- orthorhombic Mg2HfSe4 [Cmmm], gap: HSE06, wavelength: 589, thickness: 500: r2SCAN+rVV10 with independent particles and HSE06's gap difference in optical absorption threshold between polarizations 1.27 eV, absorption coefficient at 589 nm 4.89 per μm, maximum theoretical power conversion efficiency (PCE) of a solar absorber layer 500 nm thick 25.4 %, ε∞ (IPA) 7.08
- Ba2CaZn2As2F4 [I4/mmm], gap: G0W0, wavelength: 193, thickness: 500: r2SCAN with independent particles and G0W0's gap difference in optical absorption threshold between polarizations 0.69 eV, absorption coefficient at 193 nm 143.34 per μm, maximum theoretical power conversion efficiency (PCE) of a solar absorber layer 500 nm thick 2.4 %, ε∞ (IPA) 5.75